Calculated properties

Crystal & Symmetry & Theory & Remark & Result \\
\hline
LiBaInSb$_2$ & I$\bar{4}$m2 & r²SCAN & - & formation energy -0.8 eV/atom \\
Li3Cu & Pm-3m & r²SCAN & doubtful & mean Fermi velocity 7.001 10⁵ m/s \\
Ag$_2$MnI$_4$ & I$\bar{4}$2m & r2SCAN+U & - & calculated least direct gap 2.74 eV \\
RhReAs$_2$Te$_2$ & P2$_1$2$_1$2 & r2SCAN+rVV10 & - & density 9.47 g/cm³; energy above competing phases 95 meV/atom; cohesive energy 4.44 eV/atom \\
calcite-type AlBO3 & R-3c & r2SCAN+rVV10 & - & lowest optical vibration 326 cm⁻¹; highest vibration at Γ, with the longitudinal shift 1457 cm⁻¹; total width of the hyperbolic ranges 587 cm⁻¹; lowest polar vibration 341 cm⁻¹ \\
AgAlS$_2$ & P3m1 & DD-r2SCANH with spin-orbit coupling & - & excess of the least direct gap over the band gap by DD-r2SCANH 0.06 eV \\
Y$_2$ZrN$_3$ & Immm & r²SCAN & - & formation energy -2.0 eV/atom \\
RbB$_2$F$_7$ & C2 & r²SCAN & - & volume 16 Å³/atom \\
SrBeGe$_2$S$_6$ & I4/mcm & HSE & - & calculated least direct gap 1.95 eV \\
CsCrICl2 & I4/mcm & r²SCAN & - & formation energy -1.5 eV/atom \\
TlBH$_4$ & P4$_2$/nmc & a learned potential, harmonic, on a structure that the potential relaxed and DFT didn't & - & lowest optical phonon at Γ (negative if imaginary) by a learned potential 30 cm⁻¹; highest phonon at Γ without the LO shift by a learned potential 2324 cm⁻¹; lowest phonon among the waves that double the cell (negative if imaginary) by a learned potential 20 cm⁻¹; most imaginary phonon (negative, or 0 if there is none) by a learned potential 0 cm⁻¹; top of the phonon spectrum by a learned potential 2362 cm⁻¹; mean phonon frequency by a learned potential 968 cm⁻¹ \\
MgNiN & P4$_2$/mmc & a learned potential, Reuss's bound at 300 K, on a structure that the potential relaxed and DFT didn't & - & Reuss bulk modulus at 300 K by a learned potential 107.9 GPa \\
Th$_6$C & C2/m & r²SCAN & - & share of sunlight that a flat surface absorbs 25 %; plasmonic quality −ε1/ε2 at 633 nm 0.57; reflectance at 633 nm 72 %; transmittance of daylight through a film 10 nm thick 13 %; contrast of the reflectance between polarisations at 633 nm 2 points; ratio of the second-greatest to the greatest of the three principal plasma energies 0.97 \\
Sr$_2$MgZnF$_8$ & Cm & r2SCAN+rVV10 & - & magnetic moment 0.0 μB/atom \\
RbYO$_2$ & R$\bar{3}$m & r²SCAN & - & electronic permittivity by r2SCAN 3.44 \\
AuAg$_2$Sn & P$\bar{3}$m1 & PET-MAD-S 1.6 (machine-learned potential) & - & elastic constant C44 22.31 GPa; Poisson's ratio (Hill average) 0.399; longitudinal speed of sound in a polycrystal 3.136 km/s; transverse speed of sound in a polycrystal 1.286 km/s; elastic Debye temperature 161.2 K \\